Ag3Ge2 (Pmma) by r²SCAN → magnetic moment 0.00 μB/formula unit
monoclinic K2CoO2 (P21/c) by r²SCAN → magnetic moment 0.00 μB/formula unit
tetragonal SrNd2Co2Si3O12 (I41/acd) by r2SCAN+U (remark: 4f moments left out; the magnetic order is undecided) → magnetic moment 0.00 μB/formula unit
LaNi4Si (Cmmm) by r²SCAN → magnetic moment 0.00 μB/formula unit
GdPdPt2 (P4/mmm) by r²SCAN → magnetic moment 0.00 μB/formula unit
Mo4O9F3 (R3) by r²SCAN (remark: the magnetic order is undecided) → magnetic moment 0.71 μB/formula unit
orthorhombic zinc orthotitanate (Zn2TiO4) (Pnma) by HSE06 → magnetic moment 0.00 μB/formula unit
monoclinic Fe2Pt2Cu3Ni3 (Pm) by PBEsol (remark: another spin order may be lower) → magnetic moment 6.95 μB/formula unit
cubic Ti4Fe5Sb4 (P-43m) by r²SCAN (remark: the magnetic order is undecided) → magnetic moment 5.2 μB/formula unit
triclinic Ba2MnN3 (P-1) by WC → magnetic moment 0.00 μB/formula unit
orthorhombic Li4Fe3MoO8 (C222) by r2SCAN+U → magnetic moment 0.00 μB/formula unit
cubic CoNiAl2 (Fm-3m) by PBE → magnetic moment 0.78 μB/formula unit
La3PtSi3 (Imm2) by r²SCAN → magnetic moment 0.62 μB/formula unit
rhombohedral Ca2RuAl3 (R-3m) by r²SCAN → magnetic moment 0.50 μB/formula unit
trigonal CsNaIrCl6 (P312) by r2SCAN+rVV10 → magnetic moment 0.00 μB/formula unit
AgBiF4 (P4/mmm) by r²SCAN → magnetic moment 0.00 μB/formula unit
monoclinic VMo2O8 (C2/m) by r2SCAN+rVV10 (remark: the magnetic order is undecided) → magnetic moment 1.00 μB/formula unit
LaPtP (P63/mmc) by optB86b-vdW → magnetic moment 0.00 μB/formula unit
tetragonal osmium tetrachloride (OsCl4) (I4/mmm) by r2SCAN+rVV10 → magnetic moment 0.00 μB/formula unit
trigonal Mn2ZnAs2 (P-3m1) by rev-vdW-DF2 (remark: in its own antiferromagnetic order) → magnetic moment 0.00 μB/formula unit
monoclinic KCrCl3 (P2/m) by r2SCAN+rVV10 → magnetic moment 0.00 μB/formula unit
tetragonal ZrGeTe (P4/nmm) by r²SCAN → magnetic moment 0.00 μB/formula unit
trigonal Mg3Cr2S6 (P-31c) by r²SCAN → magnetic moment 0.00 μB/formula unit
EuC2 (I4/mmm) by HISS (remark: other calculations of this phase find no net moment) → magnetic moment 7.00 μB/formula unit
rhombohedral B2O2S (R32) by r2SCAN+rVV10 → magnetic moment 0.00 μB/formula unit
orthorhombic ZrFe2OsB2 (Cmmm) by r²SCAN (remark: another spin order may be lower) → magnetic moment 3.71 μB/formula unit
monoclinic GaAl(BO3)2 (P2/c) by r²SCAN → magnetic moment 0.00 μB/formula unit
trigonal Mn2UO6 (P-31m) by r2SCAN+U → magnetic moment 8.00 μB/formula unit
Tm3CoSi2 (Pnma) by r²SCAN (remark: 4f moments left out) → magnetic moment 0.2 μB/formula unit
hexagonal RbVCl3 (P63/mmc) by PBEsol (remark: doubtful: the run may have ended in a false, metastable or unconverged electronic or spin state; other calculations of this phase find no net moment) → magnetic moment 2.4 μB/formula unit
Sc4As3Te (R-3m) by PBEsol → magnetic moment 0.00 μB/formula unit
trigonal MnCo2 (P-3m1) by r²SCAN → magnetic moment 7.2 μB/formula unit